At the r2SCAN level, CaZrP in P4/nmm shows a plasma frequency of 3.03 eV, a rms Fermi velocity of 5.61 ×10⁵ m/s, a resistivity times mean free path of 30.4 ×10⁻¹⁶ Ω m², a lowest plasma frequency of 0.76 eV, a highest plasma frequency of 3.67 eV and a resistivity times mean free path along best axis of 20.8 ×10⁻¹⁶ Ω m².